DFT results

PBEsol+DMFT gives tetragonal Hf₂NbInC in #123 an electronic heat capacity coefficient of 6.100 mJ/(mol K²).